Computed values

Q: What does GGA-PBE give for Hf3Ir2Si3 (Cmcm)?
A: The volume of the unit cell (Z = 4) is 526.4 Å³ and the volume per atom is 16.45 Å³.

Q: What does r²SCAN give for Ni<sub>12</sub>Sn<sub>3</sub>Bi (P4/mmm)?
A: The volume of the unit cell is 204.6 Å³, the number of atoms in the cell is 16 and the volume per atom is 12.79 Å³.

Task: estimate the r²SCAN result for Ag<sub>14</sub>AuIn (Amm2).
Answer: cell volume V 561.9 Å³, number of formula units Z 2 and volume per atom 17.56 Å³

Task: estimate the r²SCAN result for Ca2SbH (Cmcm).
Answer: conventional cell volume 384.8 Å³ and number of formula units Z 4

Q: What does r²SCAN give for La5IrSb2 (Pnma)?
A: The unit cell volume is 1010 Å³ and the number of formula units Z is 4.

Task: estimate the r²SCAN result for YRhB (P63/mmc).
Answer: cell volume 97.38 Å³ and number of atoms in the cell 6

Task: estimate the PET-OMAD-S (machine-learned potential) result for W<sub>4</sub>Os<sub>8</sub>Ga<sub>3</sub>Sn (I4/mmm).
Answer: unit cell volume (Z = 2) 468.7 Å³

Task: estimate the GGA-PBEsol result for CuIn<sub>2</sub>Bi (R3m).
Answer: cell volume V (hexagonal axes, Z = 3) 288.3 Å³ and volume per atom 24.03 Å³

Task: estimate the GGA-PBEsol result for SrCaSn2O6 (P4/mmm).
Answer: unit cell volume 132.2 Å³ and number of formula units Z 1

Q: What does r²SCAN give for β-cristobalite SiO2 (I-42d)?
A: The cell volume is 180.4 Å³ and the number of formula units Z is 4.

Task: estimate the GGA-PBEsol result for NaLaTi<sub>2</sub>O<sub>6</sub> (P4/mmm).
Answer: unit cell volume 116.0 Å³ and number of atoms in the cell 10

Q: What does r2SCAN+rVV10 give for Tl2AgNp3S8 (Cm)?
A: The unit cell volume (28 atoms) is 790.7 Å³.

Task: estimate the r2SCAN+rVV10 result for NiN<sub>4</sub>H<sub>6</sub>O<sub>4</sub> (C2/m).
Answer: unit-cell volume (30 atoms) 268.4 Å³ and volume per atom 8.946 Å³

Q: What does r2SCAN+rVV10 give for TeO<sub>2</sub> (P4<sub>3</sub>2<sub>1</sub>2)?
A: The unit-cell volume is 175.0 Å³, the number of formula units Z is 4 and the volume per atom is 14.58 Å³.

Task: estimate the SCAN result for WMn<sub>2</sub>Ge (P4/mmm).
Answer: volume of the conventional unit cell (Z = 1) 49.27 Å³

Task: estimate the GGA-PBEsol result for In<sub>3</sub>Al<sub>2</sub>N<sub>5</sub> (C2/m).
Answer: unit cell volume 218.6 Å³ and number of formula units Z 2

Task: estimate the GGA-PBEsol result for TaFe<sub>2</sub>B (Cmcm).
Answer: cell volume V 170.8 Å³, number of formula units Z 4 and volume per atom 10.68 Å³

Task: estimate the r²SCAN result for FeN (F-43m).
Answer: unit cell volume 87.60 Å³ and number of formula units Z 4

Task: estimate the PET-OMat-S (machine-learned potential) result for Sn<sub>6</sub>S<sub>2</sub>Se<sub>3</sub>Te (C2/m).
Answer: volume of the unit cell 674.2 Å³ and number of formula units Z 2

Task: estimate the HSEsol+SOC result for MgYPt2 (P4/mmm).
Answer: cell volume (4 atoms) 71.92 Å³

Q: What does r²SCAN give for PbVAsO6 (P312)?
A: The unit cell volume (Z = 1) is 114.7 Å³.

Q: What does r2SCAN+rVV10 give for Ba<sub>2</sub>GdGaS<sub>5</sub> (P-1)?
A: The unit cell volume is 473.4 Å³ and the number of atoms in the cell is 18.

Task: estimate the PET-OMat-S (machine-learned potential) result for NaAsTe<sub>2</sub> (P4/mbm).
Answer: unit cell volume (8 atoms) 232.3 Å³

Task: estimate the r²SCAN result for Y<sub>12</sub>MgCo<sub>5</sub> (Immm).
Answer: cell volume V (36 atoms) 910.4 Å³ and volume per atom 25.29 Å³